formula & symmetry & method & electron MFP at 300 K from r²SCAN [nm] \\
\hline
hexagonal Au3Ag2Rb & P6/mmm, #191 & phonons alone in r2SCAN, at 300 K & 13.6 \\